orthorhombic Cr1 Fe2 Rh1 (Pmm2) was studied in r2SCAN, where its site moments (Cr) equals -2.78 μB and its site moments (Rh) equals 0.39 μB. rhombohedral Ca1 La1 Se1 Te1 (R3m) was studied in PET-OMat-S (machine-learned potential), where its volume equals 30.2 Å³/atom. O$_{\mathrm{i}}$ in rhombohedral Ba1 C4 Mg3 O12 (R32) was studied in r²SCAN with HSE06 band edges (remark: further charges may be stable), where its transition level above valence band (0/-1) equals 2.54 eV, its transition level below conduction band (0/-1) equals 4.27 eV, its transition level above valence band (-1/-2) equals 3.05 eV and its transition level below conduction band (-1/-2) equals 3.76 eV. rhombohedral Ge2 La2 Se1 (R-3m) (using the La$_{2}$Ge$_{2}$Te cell parameters) was studied in r2SCAN, where its lowest optical phonon at the zone centre (negative if imaginary) equals 70.24 cm⁻¹. monoclinic Co1 Rh6 Zn1 (C2/m) was studied in r2SCAN, where its magnetic moment equals 0.00 μB/atom. NiPt6Cu (P4/mmm) was studied in r2SCAN, where its log moment slope with log volume equals 1.01 and its hydrostatic bulk modulus equals 247 GPa. tetragonal Au1 Ca4 Sn3 (P4/mmm) was studied in r2SCAN, where its electrons per atom (filled shells, Au 5d) equals 9.8, its band centre from the Fermi level (filled shells, Au 5d) equals -4.73 eV, its electrons per atom (filled shells, Sn 5s) equals 1.7, its band centre from the Fermi level (filled shells, Sn 5s) equals -7.14 eV, its electrons per atom (filled shells, Sn 5p) equals 3.5 and its band centre from the Fermi level (filled shells, Sn 5p) equals -1.98 eV. Within r²SCAN+rVV10, a-(HfO$_{2}$)$_{0.83}$(ZrO$_{2}$)$_{0.17}$ (remark: a learned potential made the glass; this method failed its lab check; its conductivities tend to be low) is found to have a Allen-Feldman thermal conductivity at 300 K of 0.867 W/(m K) and a thermal diffusivity at 300 K of 0.341 mm²/s. Rb2NpI4Cl2 (C2/m) was studied in r²SCAN+rVV10, where its electron effective mass equals 17.00 m_e. Within r2SCAN, tetragonal CeC2 (I4/mmm) is found to have a nearest neighbours (C–C) of 1.30 Å and a nearest neighbours (Ce–C) of 2.55 Å. Within r2SCAN, hexagonal N2 Te1 Zr2 (P6$_{3}$/mmc) is found to have a formation energy of -1.69 eV/atom. rhombohedral Ir1 Ni1 Rh1 Ru1 (R3m) was studied in r²SCAN + SOC, where its magnetic anisotropy constant equals 1.77 MJ/m³ and its magnetic anisotropy energy equals 0.58 meV per magnetic atom. Within r2SCAN, triclinic Cd2 S5 Se1 Zn4 (P1) is found to have a lowest optical phonon at the zone centre (negative if imaginary) of 51.60 cm⁻¹, a mean electronic relative permittivity of 5.641 and a long-wavelength refractive index (mean over directions) of 2.375. Within r²SCAN+rVV10, rhombohedral Al2 Cl8 In1 Tl1 (R-3) is found to have a field gradient Vzz (Tl) of -7.57 ×10²¹ V/m², a field gradient's asymmetry (Tl) of 0.00, a field gradient Vzz (In) of 0.58 ×10²¹ V/m², a field gradient's asymmetry (In) of 0.00, a quadrupole coupling size (In) of 10.8 MHz and a highest NQR line (In) of 1.79 MHz. monoclinic Cl5 Li1 Tl1 Tm1 (C2/c) was studied in r²SCAN+rVV10 (remark: 4f levels left out), where its energy above hull equals 28 meV/atom, its density equals 4.19 g/cm³ and its formation energy with spin-orbit coupling equals -2.156 eV/atom. Within HSE06, Mo$_{\mathrm{Zr}}$ in a-Zr$_{33.33}$O$_{66.67}$ (at.%) (remark: this method missed its lab check; a learned potential made the glass) is found to have a standard deviation over sites of the vertical level above valence band (charge +2 to +1) of 0.20 eV, a standard deviation over sites of the vertical level above valence band (charge +1 to +2) of 0.13 eV, a standard deviation over sites of the vertical level above valence band (charge +1 to 0) of 0.21 eV, a standard deviation over sites of the vertical level above valence band (charge 0 to +1) of 0.21 eV, a standard deviation over sites of the vertical level above valence band (charge 0 to -1) of 0.28 eV and a standard deviation over sites of the vertical level above valence band (charge -1 to 0) of 0.25 eV. Within r²SCAN + SOC, electrons in monoclinic Ba2 Ga1 Ge1 N1 (P2$_{1}$/m) (remark: The undoped crystal's own electrons and holes change the coefficient by 10 μV/K or more up to 10¹⁹ per cm³ at 300 K, up to 10²⁰ at 600 K and up to 10²⁰ at 900 K, and the second set's often at heavier doping and lower temperature too. Those values, of which some even have their sign reversed, hang on the gap, and on giving electrons and holes the same relaxation time. r2SCAN usually makes a gap too narrow. HSE06 gives these bands a gap of 0.37 eV) is found to have a Seebeck coefficient at 300 K (doping 1e+18 per cm³) of 71 μV/K, a Seebeck coefficient at 300 K (doping 1e+19 per cm³) of -207 μV/K, a Seebeck coefficient at 300 K (doping 1e+20 per cm³) of -118 μV/K and a Seebeck coefficient at 300 K (doping 1e+21 per cm³) of -29 μV/K. V3InC2 (P63/mmc) was studied in optB86b-vdW, where its calculated band gap equals 0.00 eV. triclinic La4 Mg1 Mo2 O12 (P-1) was studied in Boltzmann equation in the hybrid HSE06 (remark: without scattering by spins), where its ratio of the lattice thermal conductivity in HSE06 at 300 K in the best direction to that in the worst equals 1.3, its lattice thermal conductivity in HSE06 at 300 K in the worst direction equals 1.82 W/(m K) and its mean lattice thermal conductivity at 300 K by the Boltzmann equation in HSE06 equals 2.17 W/(m K). orthorhombic N1 Ni1 O1 Sc1 (Pmmm) was studied in r²SCAN-L (remark: doubtful: it includes the strain energy of another functional's geometry), where its formation energy equals -1.62 eV/atom. Within r²SCAN+rVV10, Mn6GePo4 (P4/nmm) is found to have a magnetic moment of 0.00 μB/atom. triclinic C$_{24}$H$_{16}$Cl$_{4}$I$_{2}$N$_{4}$O$_{4}$Ru$_{2}$ (P-1) was studied in r²SCAN+rVV10 shifted to the HSE06 gap, where its refractive index at long wavelengths equals 1.95, its electronic permittivity equals 3.81, its refractive index at 589 nm equals 2.05, its birefringence at long wavelengths equals 0.399, its birefringence at 589 nm equals 0.490 and its Abbe number equals 12. Within r²SCAN+rVV10, orthorhombic TlSnCl$_{3}$ (thallium trichlorostannate) (Cmcm) is found to have a calculated band gap of 2.09 eV. cubic MnAl (manganese aluminum) (Pm-3m) (biaxially strained by +2% in the (111) plane) was studied in HSE06, where its volume equals 15.5 Å³/atom.